Simulation summary

- WInO$_4$ [Cmmm, #65]: DFT-r2SCAN volume of the unit cell 144.5 Å³, number of formula units Z 2, volume per atom 12.04 Å³
- NbWMo$_2$S$_8$ [Pmm2, #25]: rev-vdW-DF2 volume of the unit cell (Z = 1) 217.5 Å³
- Mn$_2$Al$_2$O$_5$(OH)$_3$ [Pm, #6]: r2SCAN+rVV10 volume of the unit cell 116.7 Å³, number of formula units Z 1
- NbMo [Pm-3m]: DFT-r2SCAN volume of the unit cell (2 atoms) 33.36 Å³